DFT results

Task: estimate the r2SCAN with HSE06 band edges result for interstitial Bi in tetragonal scheelite BiVO4 (space group I41/a) (in the growth that favours it most).
Answer: defect formation energy ΔHD,q (q = +3, EF = EV) -2.85 eV and defect formation energy ΔHD,q (q = +1, EF = EV) 2.42 eV

Task: estimate the r2SCAN+rVV10 with HSE06 band edges result for interstitial H in monoclinic SiAs (space group C2/m) (in the growth that favours it most).
Answer: defect formation energy ΔHD,q (q = +1, EF = EV) 1.06 eV, defect formation energy ΔHD,q (q = 0, EF = EV) 2.32 eV and defect formation energy ΔHD,q (q = -1, EF = EV) 2.48 eV

Task: estimate the r2SCAN with HSE06 band edges result for Sn on Ge's site in SnGe3O8 (space group Immm) (site 4f at 0.25 0.5 0, in the growth that favours it most).
Answer: defect formation energy ΔHD,q (q = 0, EF = EV) 0.34 eV

Task: estimate the r2SCAN with HSE06 band edges result for a silver vacancy in Ag2La2O2TeSe (space group P4mm) (at the allowed chemical potentials that minimize its formation energy) (remark: further charges may be stable).
Answer: defect formation energy ΔHD,q (q = 0, EF = EV) 0.61 eV and defect formation energy ΔHD,q (q = -1, EF = EV) 0.70 eV

Task: estimate the r2SCAN with HSE06 band edges result for a substitutional chlorine impurity at the oxygen site in InSbO4 (indium antimonate) (space group P2_1/c) (Wyck. 4e, frac. coords 0.17 0.17 0.37, defect's lowest-energy growth limit) (remark: further charges may be stable).
Answer: defect formation energy ΔHD,q (q = 0, EF = EV) 2.44 eV

Task: estimate the r2SCAN+rVV10 with HSE06 band edges result for the oxygen self-interstitial in β-divanadium pentoxide (space group P2_1/m) (in equilibrium with the host's decomposition products).
Answer: defect formation energy ΔHD,q (q = +2, EF = EV) -0.40 eV, defect formation energy ΔHD,q (q = +1, EF = EV) 0.09 eV, defect formation energy ΔHD,q (q = 0, EF = EV) 2.09 eV, defect formation energy ΔHD,q (q = -1, EF = EV) 5.85 eV and defect formation energy ΔHD,q (q = -2, EF = EV) 8.23 eV

Q: What does r2SCAN with HSE06 band edges give for a zinc-on-tellurium antisite defect in Be3ZnTe4 (space group P-43m) (at the allowed chemical potentials that minimize its formation energy)?
A: The defect formation energy ΔHD,q (q = +2, EF = EV) is 1.87 eV, the defect formation energy ΔHD,q (q = +1, EF = EV) is 2.32 eV, the defect formation energy ΔHD,q (q = 0, EF = EV) is 3.49 eV, the defect formation energy ΔHD,q (q = -1, EF = EV) is 4.96 eV, the defect formation energy ΔHD,q (q = -2, EF = EV) is 7.46 eV and the defect formation energy ΔHD,q (q = -3, EF = EV) is 10.80 eV.

Q: What does r2SCAN+rVV10 with HSE06 band edges give for a tellurium vacancy in Zn4Te3Se (space group P-43m) (at the allowed chemical potentials that minimize its formation energy)?
A: The defect formation energy ΔHD,q (q = +2, EF = EV) is 0.62 eV, the defect formation energy ΔHD,q (q = +1, EF = EV) is 2.00 eV, the defect formation energy ΔHD,q (q = 0, EF = EV) is 2.42 eV, the defect formation energy ΔHD,q (q = -1, EF = EV) is 4.19 eV, the defect formation energy ΔHD,q (q = -2, EF = EV) is 5.47 eV and the defect formation energy ΔHD,q (q = -3, EF = EV) is 8.22 eV.

Q: What does r2SCAN with HSE06 band edges give for a nitrogen-on-aluminum antisite defect in Al2C3N6 (space group R-3c) (in equilibrium with the host's decomposition products)?
A: The defect formation energy ΔHD,q (q = +2, EF = EV) is 6.57 eV, the defect formation energy ΔHD,q (q = 0, EF = EV) is 7.00 eV and the defect formation energy ΔHD,q (q = -1, EF = EV) is 9.02 eV.

Q: What does r2SCAN with HSE06 band edges give for the fluorine self-interstitial in Sc2KF7 (space group Cmmm) (at the allowed chemical potentials that minimize its formation energy)?
A: The defect formation energy ΔHD,q (q = +1, EF = EV) is 0.59 eV, the defect formation energy ΔHD,q (q = 0, EF = EV) is 1.25 eV and the defect formation energy ΔHD,q (q = -1, EF = EV) is 3.39 eV.

Q: What does r2SCAN+rVV10 with HSE06 band edges give for P vacancy in Bi4(P2Se6)3 (space group P-1) (site 2i at 0.05 0.16 0.77, in the growth that favours it most)?
A: The defect formation energy ΔHD,q (q = +3, EF = EV) is 0.00 eV.

Q: What does r2SCAN+rVV10 with HSE06 band edges give for a substitutional lanthanum impurity at the barium site in CuYBaTe3 (space group Cmcm) (at the allowed chemical potentials that minimize its formation energy)?
A: The defect formation energy ΔHD,q (q = +1, EF = EV) is -0.18 eV and the defect formation energy ΔHD,q (q = 0, EF = EV) is 0.95 eV.

Q: What does r2SCAN with HSE06 band edges give for a substitutional fluorine impurity at the oxygen site in Y2BaK7B15O30 (space group R32) (18f site at (0.04, 0.15, 0.63), most favorable growth conditions for the defect)?
A: The defect formation energy ΔHD,q (q = +1, EF = EV) is -2.65 eV, the defect formation energy ΔHD,q (q = 0, EF = EV) is 2.42 eV and the defect formation energy ΔHD,q (q = -1, EF = EV) is 7.97 eV.

Q: What does r2SCAN with HSE06 band edges give for a substitutional sulfur impurity at the oxygen site in TbPO4 (terbium(III) phosphate) (space group I4_1/amd) (at the allowed chemical potentials that minimize its formation energy) (remark: further charges may be stable)?
A: The defect formation energy ΔHD,q (q = +4, EF = EV) is -1.04 eV, the defect formation energy ΔHD,q (q = +3, EF = EV) is -0.83 eV, the defect formation energy ΔHD,q (q = +2, EF = EV) is -1.18 eV, the defect formation energy ΔHD,q (q = +1, EF = EV) is 0.36 eV, the defect formation energy ΔHD,q (q = 0, EF = EV) is 1.89 eV and the defect formation energy ΔHD,q (q = -1, EF = EV) is 8.98 eV.

Task: estimate the r2SCAN with HSE06 band edges result for a substitutional fluorine impurity at the oxygen site in TiZr3Sr4O12 (space group P-1) (2i site at (0.44, 0.49, 0.26), under the growth conditions most favorable for the defect) (remark: further charges may be stable).
Answer: defect formation energy ΔHD,q (q = +1, EF = EV) -3.78 eV

Task: estimate the r2SCAN with HSE06 band edges result for a substitutional oxygen impurity at the nitrogen site in Sr2CN2Cl2 (space group C2/m) (at the allowed chemical potentials that minimize its formation energy) (remark: further charges may be stable).
Answer: defect formation energy ΔHD,q (q = +1, EF = EV) -1.13 eV, defect formation energy ΔHD,q (q = 0, EF = EV) 2.56 eV and defect formation energy ΔHD,q (q = -1, EF = EV) 6.25 eV